Calculated properties

HgAsO3 in P63/mcm was studied in r2SCAN+rVV10, where its total spin moment equals 0.00 μB per formula unit. Within r2SCAN+rVV10, Ba₂MgHg₃Bi₄ in P4̄m2, no. 115 is found to have a total spin moment of 0.00 μB per formula unit. 1T-ferrous chloride was studied in LDA (VWN), where its total spin moment equals 0.00 μB per formula unit. Ag₂MnSe₃S in P1, no. 1 was studied in r2SCAN+rVV10, where its total spin moment equals 0.44 μB per formula unit.